Computed values

Q: What does HSE06 hybrid DFT give for AlTiZn2 [P4/mmm]?
A: The unit cell volume is 60.06 Å³ and the number of formula units Z is 1.

Task: estimate the PET-OMAD-S (machine-learned potential) result for Ge3N8Sn3 [Pm].
Answer: unit cell volume 201.3 Å³ and number of formula units Z 1

Q: What does r2SCAN meta-GGA give for CuF2ITl [P21/m]?
A: The unit cell volume (Z = 2) is 217.8 Å³.

Q: What does PET-OMAD-S (machine-learned potential) give for As3Ga2In3P2 [R3m]?
A: The unit cell volume (hexagonal axes) is 747.3 Å³, the number of formula units Z is 3 and the volume per atom is 24.91 Å³.